Calculated properties

Sc3Te4 (space group R3m) was studied in r²SCAN+rVV10, where its layer strain upon isolation from the bulk equals 0.0 %, its center-to-center distance between adjacent layers in the bulk equals 13.67 Å and its shortest interlayer contact equals 4.13 Å.